DFT results

[DD-RSH-CAM] tricalcium tungstate [R-3], nickel dopant on a tungsten site, 3a site at (0, 0, 0): charge-state transition level (1+/0) referenced to the VBM = 2.70 eV, donor ionization energy (1+/0) = 3.75 eV, acceptor ionization energy (0/1−) = 2.71 eV, charge-state transition level (0/1−) under the CBM = 3.74 eV, charge-state transition level (1−/2−) referenced to the VBM = 3.50 eV, charge-state transition level (1−/2−) under the CBM = 2.95 eV
[DD-RSH-CAM] CdIn4As4S [R3m], carbon dopant on an arsenic site, 3a site at (0, 0, 0.75): acceptor ionization energy (0/1−) = 0.04 eV, charge-state transition level (0/1−) under the CBM = 0.52 eV
[hybrid DFT (HSE06)] orthorhombic zinc germanium nitride, nitrogen self-interstitial: charge-state transition level (2+/1+) referenced to the VBM = 0.87 eV, charge-state transition level (2+/1+) under the CBM = 2.39 eV, charge-state transition level (1+/0) referenced to the VBM = 1.57 eV, donor ionization energy (1+/0) = 1.68 eV, acceptor ionization energy (0/1−) = 2.68 eV, charge-state transition level (0/1−) under the CBM = 0.57 eV
[hybrid DFT (HSE06)] ringwoodite (magnesium orthosilicate), nitrogen dopant on an oxygen site: charge-state transition level (1+/0) referenced to the VBM = 1.88 eV, donor ionization energy (1+/0) = 5.10 eV, acceptor ionization energy (0/1−) = 3.36 eV, charge-state transition level (0/1−) under the CBM = 3.62 eV
[PBE0] m-hafnium oxide, strontium dopant on a hafnium site adjacent to an oxygen vacancy: acceptor ionization energy (0/1−) = 4.74 eV, charge-state transition level (1−/2−) referenced to the VBM = 5.31 eV
[r²SCAN with HSE06 band edges] tricadmium silicate [P4/nmm], cadmium self-interstitial (remark: further charges may be stable): charge-state transition level (2+/1+) referenced to the VBM = 2.45 eV, charge-state transition level (2+/1+) under the CBM = 0.07 eV, charge-state transition level (1+/0) referenced to the VBM = 2.50 eV, donor ionization energy (1+/0) = 0.02 eV
[hybrid DFT (HSE06)] lanthanum diselenide [P21/c], arsenic dopant on a selenium site, atomic position 4e: 0.5, 0.68, 0.38: acceptor ionization energy (0/1−) = 0.00 eV, charge-state transition level (0/1−) under the CBM = 0.68 eV
[hybrid DFT (HSE06)] wurtzite gallium nitride, fluorine dopant on a nitrogen site adjacent to a sulfur dopant on a nitrogen site: charge-state transition level (3+/1+) referenced to the VBM = 1.83 eV, charge-state transition level (3+/1+) under the CBM = 1.37 eV
[r²SCAN with HSE06 band edges] M-LiTa3O8, manganese dopant on a lithium site (remark: further charges may be stable): charge-state transition level (5+/4+) referenced to the VBM = 0.35 eV, charge-state transition level (5+/4+) under the CBM = 4.59 eV, charge-state transition level (4+/3+) referenced to the VBM = 0.38 eV, charge-state transition level (4+/3+) under the CBM = 4.56 eV, charge-state transition level (3+/2+) referenced to the VBM = 1.88 eV, charge-state transition level (3+/2+) under the CBM = 3.06 eV
[hybrid DFT (HSE06)] K2Au2SnS4 [P-1], fluorine dopant on a sulfur site, Wyckoff position 2i (0.21, 0.5, 0.26): charge-state transition level (1+/1−) referenced to the VBM = 1.67 eV, charge-state transition level (1+/1−) under the CBM = 0.99 eV
[hybrid DFT (HSE06)] β-platinum dioxide, nitrogen dopant on an oxygen site: charge-state transition level (1+/0) referenced to the VBM = 0.10 eV, donor ionization energy (1+/0) = 1.94 eV, acceptor ionization energy (0/1−) = 2.04 eV, charge-state transition level (0/1−) under the CBM = 0.00 eV
[DD-RSH-CAM] CuZn2AlSe4 [I-42m], copper-on-zinc antisite: charge-state transition level (1+/0) referenced to the VBM = 0.51 eV, donor ionization energy (1+/0) = 2.48 eV, acceptor ionization energy (0/1−) = 1.40 eV, charge-state transition level (0/1−) under the CBM = 1.59 eV
[r²SCAN with HSE06 band edges] In2S3 [R-3c], Cl on S's site (remark: further charges may be stable): charge-state transition level (1+/0) referenced to the VBM = 1.39 eV, donor ionization energy (1+/0) = 0.00 eV
[r²SCAN with HSE06 band edges] rutile (titanium dioxide), cobalt dopant on a titanium site: charge-state transition level (1+/0) referenced to the VBM = 0.56 eV, donor ionization energy (1+/0) = 2.83 eV, acceptor ionization energy (0/1−) = 0.97 eV, charge-state transition level (0/1−) under the CBM = 2.41 eV, charge-state transition level (1−/2−) referenced to the VBM = 1.86 eV, charge-state transition level (1−/2−) under the CBM = 1.53 eV
[hybrid DFT (HSE06)] ZnSn2O5 [Cmcm], aluminum dopant on a tin site: charge-state transition level (1+/0) referenced to the VBM = 0.62 eV, donor ionization energy (1+/0) = 2.12 eV, acceptor ionization energy (0/1−) = 0.77 eV, charge-state transition level (0/1−) under the CBM = 1.97 eV
[hybrid DFT (HSE06)] vanadium pentoxide [Cc], nitrogen dopant on an oxygen site, 4a site at (0.33, 0.5, 0.32) (remark: further charges may be stable): charge-state transition level (3+/2+) referenced to the VBM = 1.04 eV, charge-state transition level (3+/2+) under the CBM = 1.93 eV, charge-state transition level (2+/1+) referenced to the VBM = 1.90 eV, charge-state transition level (2+/1+) under the CBM = 1.08 eV, charge-state transition level (1+/1−) referenced to the VBM = 2.11 eV, charge-state transition level (1+/1−) under the CBM = 0.87 eV
[DD-RSH-CAM] CaGe(BO3)2 [R-3], lithium dopant on a calcium site (remark: further charges may be stable): acceptor ionization energy (0/1−) = 2.67 eV, charge-state transition level (0/1−) under the CBM = 6.31 eV
[r²SCAN with HSE06 band edges] Nb9O21(PO4) [I-4], C on O's site, site 8g at 0.05 0.12 -0.0 (remark: By its imaginary polar vibration the perfect crystal would distort at 0 K, and these numbers are for the undistorted form): charge-state transition level (4+/2+) referenced to the VBM = 2.96 eV, charge-state transition level (2+/1+) referenced to the VBM = 2.98 eV
[hybrid DFT (HSE06)] NbSeCl3 [P2/c], oxygen dopant on a chlorine site, on the 4g position, fractional coordinates 0.25, 0.05, 0.8: charge-state transition level (1+/0) referenced to the VBM = 0.13 eV, donor ionization energy (1+/0) = 1.68 eV, acceptor ionization energy (0/1−) = 1.12 eV, charge-state transition level (0/1−) under the CBM = 0.69 eV
[hybrid DFT (HSE06)] beta-BaCu4S3, potassium dopant on a barium site (remark: The perfect crystal gains by a distortion that a defect or a carrier set off in another calculation, so it is probably unstable at 0 K, and these numbers are for the undistorted form): acceptor ionization energy (0/1−) = 0.01 eV, charge-state transition level (0/1−) under the CBM = 0.87 eV